Simulation summary

| Crystal | Space group | System | Method | Remark | Result | expt. |
|---|---|---|---|---|---|---|
| ordered RhGa0.8Al0.2 | P4/mmm | - | r2SCAN meta-GGA | - | electrons per atom (filled shells, Al 3p) 2.0; band centre from the Fermi level (filled shells, Al 3p) -4.90 eV | - |
| Pt6CaNa2CsB2 | P6/mmm | - | r2SCAN meta-GGA | - | volume 18.3 Å³/atom | - |
| Ra2AmB2O6 | C2/m | - | r2SCAN meta-GGA | - | mean Bader charge (Ra) 1.62 e; mean Bader charge (Am) 1.63 e; mean Bader charge (B) 2.38 e; mean Bader charge (O) -1.60 e | - |
| IrNi2MgO6 | R3 | - | r²SCAN+U | - | rms displacement along one axis at 0 K (Mg) 0.049 Å; rms displacement along one axis at 0 K (Ni) 0.038 Å; rms displacement along one axis at 0 K (Ir) 0.025 Å; rms displacement along one axis at 0 K (O) 0.052 Å | - |
| SnCd2S3 | Immm | - | PET-OMAD-S (machine-learned potential) | - | formation energy -0.52 eV/atom | - |
| zircon (ZrSiO4) | - | complex formed by a fluorine-for-oxygen substitution and an yttrium-for-zirconium substitution | PBE0 | - | binding energy (positive if they attract) (F_O(+1) + Y_Zr(0) → F_O–Y_Zr(+1)) 0.30 eV; binding energy (positive if they attract) (F_O(+1) + Y_Zr(-1) → F_O–Y_Zr(0)) 0.56 eV | - |
| PtErSb | F-43m | - | r2SCAN meta-GGA | - | largest longitudinal e 0.41 C/m²; largest longitudinal d 3.5 pC/N; largest shear d 6.1 pC/N; size of hydrostatic d 0.0 pC/N; largest longitudinal g 19.9 mV m/N; largest thickness coupling k2 0.5 % | - |
| CdI2-type SiS2 | P-3m1 | - | DD-RSH-CAM | - | calculated smallest direct gap 3.070 eV | - |
| RhFeTeO6 | P42nm | - | r²SCAN+U and HSE06 | - | largest shear thickness coupling k2 1.4 %; largest clamped film e31f 0.56 C/m²; largest harvesting figure 2.7 GPa | - |
| Sn3Pt2Zr | P-4m2 | - | HSE06 hybrid DFT | - | calculated band gap 0.00 eV | - |
| RhBiSe | P213 | electron transport | HSE06 + spin-orbit coupling | - | Seebeck coefficient at 600 K (doping 1e+18 per cm³) -74 μV/K; Seebeck coefficient at 600 K (doping 1e+19 per cm³) -482 μV/K; Seebeck coefficient at 600 K (doping 1e+20 per cm³) -309 μV/K; Seebeck coefficient at 600 K (doping 1e+21 per cm³) -130 μV/K | - |
| ordered Ta0.5Nb0.5PtS3Se | Cm | under biaxial strain of -1.5% in the (001) plane | r²SCAN+D3(BJ) | without LO-TO splitting | highest zone-center phonon 415 cm-1 | - |
| Bi2IrMg6 | P-62m | - | r2SCAN meta-GGA | - | volume 22.9 Å³/atom | - |
| NiSb(0001) (P63/mmc) contact on ZrMo2O8(20-1) (C2/c) | - | - | r²SCAN+rVV10 with HSE06 band edges | this method failed a lab check: a barrier's change between two metals on one substrate | electron barrier 0.73 eV; hole barrier 3.60 eV | - |
| ZnCa2O3 | P-3m1 | at the lattice parameters of Ca2CdO3 | LC-ωPBE | - | calculated smallest direct gap 9.549 eV | - |
| In2Au5Sb2(11-20) | P-3m1 | d_slab = 6.1 Å | r2SCAN meta-GGA | doubtful: the cell's symmetry or starting geometry may have kept it from a lower structure | surface energy 0.64 J/m2 | - |
| FeMn2Ge | F-43m | - | r2SCAN meta-GGA | - | states at the Fermi level per eV per atom of its element (Mn 3d) 0.53; states at the Fermi level per eV per atom of its element (Fe 3d) 0.83; states at the Fermi level per eV per atom of its element (Ge 4s) 0.028; states at the Fermi level per eV per atom of its element (Ge 4p) 0.24 | - |
| RhNiScGe3 | I4/mmm | - | r2SCAN meta-GGA | - | reflectance (450 nm) 52 %; reflectance (550 nm) 54 %; reflectance (633 nm) 54 %; reflectance (650 nm) 55 % | - |
| PuAgRbSe2S | P21/m | - | r²SCAN+rVV10 | - | band centre from the Fermi level (filled shells, Pu 5f) -1.62 eV; electrons per atom (filled shells, Se 4p) 4.6; band centre from the Fermi level (filled shells, Se 4p) -2.14 eV; electrons per atom (filled shells, S 3p) 4.5; band centre from the Fermi level (filled shells, S 3p) -2.73 eV | - |
| SbP3O9 | C2221 | - | r2SCAN meta-GGA | - | electrons per atom (filled shells, O 2p) 5.0; band centre from the valence band top (filled shells, O 2p) -3.33 eV | - |
| CuK2O2 | Immm | - | r²SCAN+U | - | magnetic moment 0.00 μB/atom | - |
| Zn2Ni9Fe | P4/mmm | under biaxial strain of -3% in the (001) plane | PBEsol+DMFT | - | largest lasting moment of a d shell in the paramagnet 2.215 μB; largest instantaneous moment of a d shell 2.552 μB | - |
| Pt(111) on an ε-TaN-structured TaN(11−20) substrate | - | - | r²SCAN+rVV10 | - | spacing 1.98 Å | - |
| Sc3YTe2 | C2/m | - | HSE06 hybrid DFT | - | sizes of the largest moments within atomic spheres (Sc) 0.32 μB | - |
| C12H16N6Zn | Fddd | - | r²SCAN+rVV10 | - | mean on site force constant (Zn) 202 N/m; mean on site force constant (C) 803 N/m; mean on site force constant (N) 655 N/m; mean on site force constant (H) 235 N/m | - |
| interfacial phosphorus impurity on silicon lattice sites, NiSi2(001) on Si(001) | - | 1.69 x 10^14 cm^-2 | r2SCAN meta-GGA | the Fermi level reaches a band edge; an idealized interface; this method failed its lab check | shift of the electron barrier (doped less clean) -0.26 eV | - |
| Nb2Te3 | C2/m | temp. 600 K | r²SCAN+rVV10 | - | cubic forces at classical thermal displacements percent of harmonic 23; four phonon percent of heat carrying phonons scattering 9; tunnelling percent of conductivity 13 | - |
| BaCa(HPO4)2 | P21/c | - | r2SCAN meta-GGA | - | rms displacement along one axis at 298 K (Ba) 0.095 Å; rms displacement along one axis at 298 K (Ca) 0.096 Å; rms displacement along one axis at 298 K (H) 0.144 Å; rms displacement along one axis at 298 K (P) 0.081 Å; rms displacement along one axis at 298 K (O) 0.110 Å | - |
| As2S3 (arsenic trisulfide) | C2/m | - | r²SCAN+rVV10 | - | bulk modulus 25 GPa | As2S3 (amorphous): bulk modulus = 13 GPa |
| AsSe2 | C2 | bromine-for-selenium substitution, Wyckoff 4c, x = 0.17, y = 0.79, z = 0.85 | r²SCAN+rVV10 with HSE06 band edges | - | zero phonon line (hole capture at charge 0) 0.99 eV; relaxation energy (hole capture at charge 0) 0.65 eV; mean phonon energy (hole capture at charge 0) 11 meV; lower bound on the Huang Rhys factor (hole capture at charge 0) 58.0; classical barrier to nonradiative capture (hole capture at charge 0) 0.04 eV | - |
| Cr2Ti2C3 | C2/m | - | r2SCAN meta-GGA | - | resistivity times mean free path along worst axis 27.4 ×10⁻¹⁶ Ω m² | - |
| NiCa2O3Br | P4/nmm | - | r²SCAN+U+rVV10 | - | mean Bader charge (Ca) 1.57 e; mean Bader charge (Ni) 1.38 e; mean Bader charge (O) -1.26 e; mean Bader charge (Br) -0.76 e | - |